DFT (PBEsol) gives CdAl2O4 (cadmium aluminate) [R3m, no. 160] a conventional cell volume (hexagonal axes, 168 atoms) of 1773 Å³.